Calculations on ZrScRu2Co4C2 (space group I4/mmm, No. 139) with MACE-MPA-0 (machine-learned potential) yield a unit cell volume of 239.5 Å³ and a number of formula units Z of 2.
Calculations on 2H-VTe2 with r2SCAN+rVV10 yield a cell volume V (Z = 2) of 154.0 Å³.
Calculations on Al3AsP2 (space group Cmc2_1, No. 36) with r2SCAN+rVV10 yield a unit cell volume of 508.3 Å³ and a number of atoms in the cell of 24.
With PET-OMat-S (machine-learned potential), we obtain for Pd2CuSn (space group P-6m2, No. 187) a cell volume (Z = 1) of 73.32 Å³ and a volume per atom of 18.33 Å³.
With DFT-PBEsol, we obtain for SrNi2P2 (space group I4/mmm, No. 139) a cell volume V of 159.3 Å³ and a number of formula units Z of 2.
Calculations on MgNb2N4 (space group P3) with r2SCAN+rVV10 yield a conventional cell volume of 963.3 Å³ and a number of atoms in the cell of 77.
With DFT (r2SCAN), we obtain for Rh2S3 (space group R-3c, No. 167) a unit cell volume (hexagonal axes) of 490.2 Å³, a number of atoms in the cell of 30 and a volume per atom of 16.34 Å³.
Calculations on LiTiF5 (space group C2/c) with DFT (r2SCAN) yield a unit-cell volume of 363.2 Å³ and a number of atoms in the cell of 28.